r2SCAN predicts that monoclinic LaMg3Zn (P2_1/m) has a bulk resistivity times mean free path along the axis where the product is largest of 28.5 ×10⁻¹⁶ Ω m². r2SCAN predicts that tetragonal Zr4RuRh3 (P4/mmm) has a bulk resistivity times mean free path along the axis where the product is largest of 8.34 ×10⁻¹⁶ Ω m². r2SCAN predicts that tetragonal Ca3Pt2Ag (P4/mmm) has a bulk resistivity times mean free path along the axis where the product is largest of 19.9 ×10⁻¹⁶ Ω m². r2SCAN predicts that rhombohedral LaPd4CuSn2 (R-3m) has a bulk resistivity times mean free path along the axis where the product is largest of 30.0 ×10⁻¹⁶ Ω m². r2SCAN gives tetragonal Li2In5 (P4/mbm) a bulk resistivity times mean free path along the axis where the product is largest of 12.9 ×10⁻¹⁶ Ω m². r2SCAN gives orthorhombic Sc3Fe4Ge2Si2 (Immm) a bulk resistivity times mean free path along the axis where the product is largest of 34.9 ×10⁻¹⁶ Ω m². r2SCAN predicts that orthorhombic SrAg2Al (Pnma) has a bulk resistivity times mean free path along the axis where the product is largest of 61.7 ×10⁻¹⁶ Ω m². r2SCAN predicts that orthorhombic Sc5Sn2Ge2 (Cmce) has a bulk resistivity times mean free path along the axis where the product is largest of 57.8 ×10⁻¹⁶ Ω m². r2SCAN gives orthorhombic NbGa (Cmcm) a bulk resistivity times mean free path along the axis where the product is largest of 32.0 ×10⁻¹⁶ Ω m². r2SCAN gives tetragonal NiPt2Cu (P4/mmm) a bulk resistivity times mean free path along the axis where the product is largest of 8.44 ×10⁻¹⁶ Ω m² and a spin polarization of the current of 23 %. r2SCAN predicts that rhombohedral Sc3TiTa3N8 (R-3m) has a bulk resistivity times mean free path along the axis where the product is largest of 21.2 ×10⁻¹⁶ Ω m². r2SCAN gives orthorhombic WRhIr2 (Amm2) a bulk resistivity times mean free path along the axis where the product is largest of 12.9 ×10⁻¹⁶ Ω m². r2SCAN gives monoclinic Sr3Ag4Ge2 (C2/m) a bulk resistivity times mean free path along the axis where the product is largest of 153 ×10⁻¹⁶ Ω m². r2SCAN gives orthorhombic Sc2Zn3In (Fmmm) a bulk resistivity times mean free path along the axis where the product is largest of 19.3 ×10⁻¹⁶ Ω m² and a spin polarization of the current of -8 %. r2SCAN predicts that orthorhombic Mo4N3 (Imm2) has a bulk resistivity times mean free path along the axis where the product is largest of 22.0 ×10⁻¹⁶ Ω m². r2SCAN gives V12FeAl3 (Pmmm) a bulk resistivity times mean free path along the axis where the product is largest of 18.1 ×10⁻¹⁶ Ω m² and a spin polarization of the current of -16 %. r2SCAN predicts that tetragonal MnNi2AuN (P4/mmm) has a bulk resistivity times mean free path along the axis where the product is largest of 35.2 ×10⁻¹⁶ Ω m². r2SCAN predicts that hexagonal Ti6NiP2 (P-62m) has a bulk resistivity times mean free path along the axis where the product is largest of 31.2 ×10⁻¹⁶ Ω m². r2SCAN gives LaCu7Zn5 (Imm2) a bulk resistivity times mean free path along the axis where the product is largest of 15.1 ×10⁻¹⁶ Ω m². r2SCAN gives SrPt2As2 (P4/nmm) a bulk resistivity times mean free path along the axis where the product is largest of 46.0 ×10⁻¹⁶ Ω m². r2SCAN predicts that HfFe2Pd9 (P4/mmm) has a bulk resistivity times mean free path along the axis where the product is largest of 26.8 ×10⁻¹⁶ Ω m² and a spin polarization of the current of 51 %. r2SCAN predicts that monoclinic MnPd4Zn (C2/m) has a bulk resistivity times mean free path along the axis where the product is largest of 14.1 ×10⁻¹⁶ Ω m². r²SCAN+rVV10 gives 1T-TaS2 (P-3m1) a bulk resistivity times mean free path along the axis where the product is largest of 82.0 ×10⁻¹⁶ Ω m². r2SCAN predicts that tetragonal ScMgAg2 (P4/mmm) has a bulk resistivity times mean free path along the axis where the product is largest of 11.6 ×10⁻¹⁶ Ω m². r2SCAN predicts that La3AgGa3Ge2 (P-62m) has a bulk resistivity times mean free path along the axis where the product is largest of 29.5 ×10⁻¹⁶ Ω m². r2SCAN gives ZrVCo (Amm2) a bulk resistivity times mean free path along the axis where the product is largest of 42.8 ×10⁻¹⁶ Ω m². r2SCAN gives tetragonal Sr2Au3In4Bi (P-4m2) a bulk resistivity times mean free path along the axis where the product is largest of 48.0 ×10⁻¹⁶ Ω m². r2SCAN gives hexagonal Y3IrAgAuIn3 (P-6) a bulk resistivity times mean free path along the axis where the product is largest of 33.5 ×10⁻¹⁶ Ω m². r2SCAN predicts that orthorhombic Mg4NiGa3 (Pmm2) has a bulk resistivity times mean free path along the axis where the product is largest of 31.8 ×10⁻¹⁶ Ω m². r2SCAN gives rhombohedral Mg7In12Ga (R-3) a bulk resistivity times mean free path along the axis where the product is largest of 15.1 ×10⁻¹⁶ Ω m². r2SCAN gives orthorhombic NbAlB (Cmcm) a bulk resistivity times mean free path along the axis where the product is largest of 46.6 ×10⁻¹⁶ Ω m². r2SCAN predicts that rhombohedral CaLa2Y4 (R-3m) has a bulk resistivity times mean free path along the axis where the product is largest of 525 ×10⁻¹⁶ Ω m².